Simulation summary

When ThCs2Br8 in C2/m, no. 12 is calculated with r2SCAN+rVV10, the volume is 44.0 Å³ per atom.